{"formula": "CaY₄Se₅", "sg": "No. 87", "xc": "r2SCAN", "elastic stiffness constant C11 [GPa]": 167, "elastic stiffness constant C12 [GPa]": 42.5, "elastic stiffness constant C13 [GPa]": 21.8, "elastic stiffness constant C33 [GPa]": 193, "elastic stiffness constant C44 [GPa]": 23.4, "elastic stiffness constant C66 [GPa]": 44.6}
{"formula": "K₂LiCoF₆", "sg": "No. 71", "xc": "r2SCAN+U", "Weiss temperature θ_W [K]": -11}
{"formula": "Na₅SiP₃", "sg": "No. 14", "xc": "r2SCAN", "E_above_hull [meV/atom]": 0.0, "cohesive energy per atom [eV/atom]": 2.79, "density [g cm⁻³]": 2.09}
{"formula": "GeSiC", "sg": "No. 46", "case": "P = 9 GPa", "xc": "SOGGA", "average volume per atom [A^3/atom]": 12.3}
{"formula": "NaZnSc(SO₄)₃", "sg": "No. 161", "xc": "r2SCAN", "CBM effective mass [m₀]": 39.00}
{"formula": "KCuNiF6", "sg": "Ima2", "xc": "r2SCAN+U", "E_above_hull [meV/atom]": 5, "density [g cm⁻³]": 3.54}
{"formula": "Pd₅Cu₂Si", "sg": "No. 55", "xc": "r2SCAN", "calculated band gap [eV]": 0.00}
{"formula": "CsMnHP3O10", "sg": "C2", "xc": "r2SCAN+U", "net magnetic moment μ [Bohr magnetons per atom]": 0.00}
{"formula": "Mg₆NiSn", "sg": "No. 101", "xc": "r2SCAN", "ω_p [eV]": 2.58, "Fermi velocity v_F (rms) [×10⁵ m/s]": 4.62, "ρ_0λ product [×10⁻¹⁶ Ω m²]": 37.0, "ω_p,min [eV]": 2.53, "maximum plasma frequency [eV]": 2.60, "ρλ product along the best axis [×10⁻¹⁶ Ω m²]": 36.7}
{"formula": "CuHF₃", "sg": "No. 14", "xc": "r2SCAN+U", "mean Bader charge on copper atoms [e]": 1.46, "mean Bader charge on hydrogen atoms [e]": 0.75, "mean Bader charge on fluorine atoms [e]": -0.74}
{"formula": "P-43m Cu3NbSe4(100) on P4/nmm LaOBr(001)", "xc": "r2SCAN+rVV10", "minimum distance across the interface d_min [angstrom]": 2.45}
{"formula": "Ca₅ScIn₆", "sg": "No. 71", "xc": "r2SCAN", "mean Bader charge on calcium atoms [e]": 1.30, "mean Bader charge on scandium atoms [e]": 1.37, "mean Bader charge on indium atoms [e]": -1.31}
{"formula": "AuSiP", "sg": "No. 160", "xc": "HSE06 with spin–orbit coupling", "intrinsic Seebeck coefficient at 900 K [uV/K]": -386}
{"formula": "LaCuAsO", "sg": "P4/nmm", "xc": "r2SCAN", "N_5d(E_F) of La in states/(eV·La atom)": 0.10, "N_4f(E_F) of La in states/(eV·La atom)": 0.045, "N_3d(E_F) of Cu in states/(eV·Cu atom)": 0.33, "N_4s(E_F) of As in states/(eV·As atom)": 0.014, "N_4p(E_F) of As in states/(eV·As atom)": 0.89, "N_2p(E_F) of O in states/(eV·O atom)": 0.038}
{"formula": "ScMg₂Ge", "sg": "No. 123", "xc": "r2SCAN", "avg. Im ε_inter for λ from 800 to 2500 nm": 18}
{"formula": "ScTe", "sg": "No. 225", "xc": "r2SCAN+rVV10", "interband ε_2 at 3 eV": 4.5, "interband ε_2 at 5 eV": 8.7}
{"formula": "rhodium(001)/PdCoO₂(011̄1)", "xc": "r2SCAN+rVV10", "work of interfacial separation per unit area [J/m2]": 2.73, "metal–substrate work of adhesion W_a (not exceeding 2σ_metal) [J/m2]": 2.73, "contact angle θ [deg]": 96, "equilibrium interface separation d_eq [angstrom]": 1.45}
{"formula": "GaAlSe₃", "sg": "No. 9", "xc": "r2SCAN+rVV10 and r2SCAN", "elastic stiffness constant C46 [GPa]": -9.3}
{"formula": "CuBSeS", "sg": "P-4", "xc": "HSE06", "calculated band gap [eV]": 2.61}
{"formula": "BiYO3/Sr0.5Pb0.5ZrO3 on Sr0.5Pb0.5ZrO3(001)", "xc": "a dielectric-dependent hybrid with spin–orbit coupling", "valence band offset ΔE_v (positive if lower in Sr₀.₅Pb₀.₅ZrO₃) [eV]": 0.216, "calculated band gap E_g of BiYO₃ [eV]": 3.597, "calculated band gap E_g of Sr₀.₅Pb₀.₅ZrO₃ [eV]": 4.310}
{"formula": "Zr₂RuRh", "sg": "No. 123", "xc": "r2SCAN", "reflectance at 450 nm [%]": 43, "reflectance at 550 nm [%]": 44, "reflectance at 633 nm [%]": 49, "reflectance at 650 nm [%]": 50}
{"formula": "LaRhSb", "sg": "No. 109", "xc": "r2SCAN+rVV10", "unscreened Drude plasma energy [eV]": 2.72, "lowest principal unscreened plasma frequency [eV]": 2.03, "lowest bulk plasmon energy [eV]": 13.53, "Q_LSP (−ε′/ε″) at 633 nm": 0.20, "solar energy absorption of an opaque layer [%]": 51, "visible light transmittance of a 10 nm film [%]": 35}
{"formula": "Pt₂Ga₂Bi", "sg": "No. 139", "xc": "r2SCAN", "electric field gradient V_zz at Ga [×10²¹ V/m²]": -1.08, "Ga-site field-gradient asymmetry parameter": 0.00, "magnitude of e²qQ/h at the Ga site [MHz]": 4.45, "highest Ga NQR frequency [MHz]": 2.22, "electric field gradient V_zz at Bi [×10²¹ V/m²]": 5.09, "Bi-site field-gradient asymmetry parameter": 0.00}
{"formula": "rutile GeO₂", "sg": "No. 136", "case": "germanium-site aluminum neighboring germanium-site gallium", "xc": "HSE06", "remark": "the host may rearrange around Al_Ge–Ga_Ge(+1)", "M_tot (q = +1) [μ_B]": 1}